Computed values

AM05 predicts that LiScTe2 (P-3m1) has a unit-cell volume of 101.0 Å³ and a number of atoms in the cell of 4. r2SCAN+rVV10 gives Ru2K4H7P4O18 (P21/c) a unit cell volume (70 atoms) of 837.9 Å³. DFT (r2SCAN) predicts that Zr5SrBa4O15 (R-3m) has a unit cell volume (hexagonal axes) of 1106 Å³ and a number of formula units Z of 3. DFT (r2SCAN) gives marcasite-type iron diselenide a unit cell volume (6 atoms) of 98.67 Å³ and a volume per atom of 16.44 Å³. MACE-MPA-0 (machine-learned potential) gives Sn4Ni4Co3 (P3m1) a conventional cell volume (11 atoms) of 160.4 Å³. PET-OMAD-S (machine-learned potential) predicts that rhombohedral potassium metaniobate (R3m) has a cell volume (hexagonal axes, Z = 3) of 193.1 Å³. SevenNet-l3i5 (machine-learned potential) predicts that Cr2AsTe6 (P-31m) (remark: doubtful: it relaxed to a cell whose proportions differ from the given one's by over 8%) has a unit cell volume (9 atoms) of 252.5 Å³. AM05 gives bismuth oxyselenide (I4/mmm) a cell volume (Z = 2) of 183.2 Å³. WC predicts that Al3Ga2PAs4 (Imm2) has a unit cell volume of 455.1 Å³, a number of atoms in the cell of 20 and a volume per atom of 22.75 Å³. MACE-MPA-0 (machine-learned potential) gives cupric selenate (Cmcm) a volume of the unit cell of 311.8 Å³, a number of formula units Z of 4 and a volume per atom of 12.99 Å³. LAK gives BiAlPb2O6 (P4/mmm) a conventional cell volume (10 atoms) of 133.6 Å³ and a volume per atom of 13.36 Å³. r2SCAN+rVV10 gives 3R-MoSe2 (R3m) a cell volume V (hexagonal axes, Z = 3) of 186.3 Å³ and a volume per atom of 20.70 Å³. DFT (LDA) predicts that PbMg3Se4 (I-42m) has a unit cell volume (16 atoms) of 454.9 Å³ and a volume per atom of 28.43 Å³. DFT-PBEsol predicts that Au2Ir3OsZrSc4K (P4mm) has a volume of the unit cell of 220.1 Å³ and a number of formula units Z of 1. r2SCAN+rVV10 gives cubic caesium silver antimony bromide a unit cell volume (Z = 4) of 1380 Å³. r2SCAN+rVV10 predicts that Mg3SiPN5 (P21) has a cell volume (20 atoms) of 214.2 Å³. rVV10 predicts that MoW3S8 (Pmm2) has a unit cell volume of 223.1 Å³, a number of formula units Z of 1 and a volume per atom of 18.59 Å³. PBE+D3(BJ) gives Ga2Li2Se3Te (P3m1) a unit cell volume of 184.0 Å³ and a number of formula units Z of 1. DFT (r2SCAN) gives GaPdIrFe (F-43m) a unit cell volume (16 atoms) of 222.5 Å³. DFT (LDA) gives ZnKP (P63/mmc) a volume of the conventional unit cell (6 atoms) of 136.2 Å³. DFT (r2SCAN) predicts that Os2CeSi2 (I4/mmm) has a cell volume V of 172.4 Å³ and a number of formula units Z of 2. DFT (r2SCAN) predicts that PaSmO4 (R-3m) has a unit cell volume (hexagonal axes, Z = 3) of 241.9 Å³. SevenNet-l3i5 (machine-learned potential) gives diiron trioxide (R-3c) a cell volume V (hexagonal axes, Z = 6) of 295.6 Å³ and a volume per atom of 9.855 Å³. DFT (r2SCAN) predicts that U3Tl10K2O15 (Cm) has a unit cell volume of 1184 Å³, a number of formula units Z of 2 and a volume per atom of 19.73 Å³. MACE-MPA-0 (machine-learned potential) gives Ba2LaNbO6 (C2/m) a unit cell volume (20 atoms) of 333.5 Å³ and a volume per atom of 16.67 Å³. PBE+D3(BJ) gives TiHfS2Se2 (Pm) a unit cell volume of 127.3 Å³ and a number of formula units Z of 1. PET-OMat-S (machine-learned potential) predicts that NaLaSeS (C2/m) has a volume of the conventional unit cell (Z = 4) of 437.1 Å³. r2SCAN+rVV10 gives KBaInBr4 (Pnma) a unit cell volume of 997.9 Å³, a number of formula units Z of 4 and a volume per atom of 35.64 Å³. SOGGA11 predicts that beta-mercury(II) sulfide has a cell volume (8 atoms) of 229.9 Å³. HISS gives Al3Ga2InAs4Sb2 (Cm) a unit cell volume of 609.3 Å³ and a number of formula units Z of 2. PET-OMAD-S (machine-learned potential) gives Nb2BSb (P63/mmc) a unit cell volume of 129.1 Å³ and a number of formula units Z of 2. OFR2 predicts that Al6PdGe2 (P-62m) has a volume of the unit cell (Z = 1) of 149.9 Å³ and a volume per atom of 16.65 Å³.